First-principles data

We ran r2SCAN on hexagonal Hf5Sn4 (space group P6_3/mcm) and found that its unit-cell volume is 388.4 Å³ and its number of atoms in the cell is 18.

When tetragonal Bi4Ce2Zn (space group P-4m2) is calculated with r²SCAN+rVV10, the unit cell volume is 206.6 Å³ and the number of atoms in the cell is 7.

We ran PET-OMAD-S (machine-learned potential) on cubic CdSe4Zn3 (space group P-43m) and found that its conventional cell volume is 189.9 Å³ and its number of formula units Z is 1.

When tetragonal Mo8V (space group I4/mmm) is calculated with HSE06, the volume of the conventional unit cell is 272.2 Å³ and the number of atoms in the cell is 18.

When orthorhombic C2CuN3 (space group Pnma) is calculated with r2SCAN, the cell volume is 326.6 Å³ and the number of formula units Z is 4.

We ran LDA on ScGaO3 (space group R3c) and found that its unit cell volume (hexagonal axes) is 311.6 Å³ and its number of atoms in the cell is 30.

We ran r²SCAN+rVV10 on monoclinic AsBr3Ca6P2 (space group C2/m) and found that its unit cell volume (Z = 2) is 649.0 Å³.

When orthorhombic AgCaSi3Sr (space group Fmmm) is calculated with r2SCAN, the cell volume is 1091 Å³ and the number of atoms in the cell is 48.

When orthorhombic Na2O (space group Pnma) is calculated with MACE-MPA-0 (machine-learned potential), the unit cell volume is 165.4 Å³, the number of formula units Z is 4 and the volume per atom is 13.78 Å³.

When trigonal Mg3Pd4Sn2 (space group P-3m1) is calculated with r2SCAN, the cell volume V (Z = 1) is 153.8 Å³.

We ran HSE06 on SrMnSn (space group P4/nmm) (remark: not the ground state) and found that its unit-cell volume is 175.2 Å³, its number of formula units Z is 2 and its volume per atom is 29.19 Å³.

When Ni2Ge (space group P63/mmc) is calculated with MS-PBEl, the cell volume V is 68.74 Å³, the number of atoms in the cell is 6 and the volume per atom is 11.46 Å³.

We ran PBE on B1 ClLi and found that its volume of the unit cell (8 atoms) is 136.2 Å³.

When monoclinic Cl6KU (space group C2) is calculated with r²SCAN+U, the volume of the conventional unit cell (16 atoms) is 576.5 Å³ and the volume per atom is 36.03 Å³.

When orthorhombic NbO5Ta (space group Cmcm) is calculated with rSCAN, the cell volume is 526.2 Å³ and the number of atoms in the cell is 28.

We ran PW91 on cubic IrSn2 (space group Fm-3m) and found that its unit cell volume is 267.7 Å³, its number of formula units Z is 4 and its volume per atom is 22.31 Å³.

We ran PBEsol on Hf2TiCN2 (space group Imm2) and found that its unit cell volume (12 atoms) is 132.1 Å³.

When tetragonal RbSbSr (space group P4/nmm) is calculated with PBEsol, the unit cell volume is 265.6 Å³ and the number of atoms in the cell is 6.

When cubic AgNi4S8 (space group F-43m) is calculated with r2SCAN, the unit cell volume is 901.7 Å³, the number of formula units Z is 4 and the volume per atom is 17.34 Å³.

We ran r²SCAN+rVV10 on Hf2S3Se (space group Pm) and found that its conventional cell volume is 138.9 Å³, its number of formula units Z is 1 and its volume per atom is 23.15 Å³.

When tetragonal Cd4Ni3 (space group I4/mmm) is calculated with SOGGA, the volume of the unit cell is 211.7 Å³ and the number of atoms in the cell is 14.

We ran rVV10 on monoclinic AsPTe3 (space group C2/m) and found that its volume of the conventional unit cell (Z = 4) is 569.4 Å³.

When wurtzite GaN (space group P6_3mc) is calculated with GFN1-xTB (tight binding), the volume of the conventional unit cell (4 atoms) is 51.83 Å³.

We ran r2SCAN on Sn4Ge6SiC (space group Cm) and found that its conventional cell volume is 576.0 Å³ and its number of formula units Z is 2.

We ran PET-MAD-S 1.6 (machine-learned potential) on monoclinic AlAs2In5P4 (space group Cm) and found that its unit cell volume (24 atoms) is 615.8 Å³.

When rhombohedral Cl6Li2SrV (space group R3) is calculated with r²SCAN+U, the cell volume (hexagonal axes, Z = 3) is 682.5 Å³.

When trigonal Cu4NaS4 (space group P-3m1) is calculated with PBEsol, the volume of the unit cell is 147.4 Å³ and the number of atoms in the cell is 9.

We ran PBE on NiAs-type RhTe and found that its cell volume (Z = 2) is 84.58 Å³ and its volume per atom is 21.14 Å³.

When tetragonal Ge2MoNi2Pd (space group P4mm) is calculated with MACE-MPA-0 (machine-learned potential), the volume of the conventional unit cell is 82.61 Å³ and the number of formula units Z is 1.

When triclinic Ag4GeS6Si (space group P1) is calculated with PBEsol, the unit cell volume is 251.5 Å³ and the number of formula units Z is 1.

We ran r²SCAN+rVV10 on trigonal Se4Ta3Te2 (space group P3m1) and found that its unit cell volume is 222.8 Å³ and its number of formula units Z is 1.

When hexagonal CMg3Ti2 (space group P6_3/mmc) is calculated with r2SCAN, the cell volume V is 210.5 Å³ and the number of atoms in the cell is 12.